* Na4Ga3Ge3O12BH4 sodalite, at 300 kelvin: r²SCAN force from third-order IFCs as % of that from second-order IFCs at classical thermal displacements 17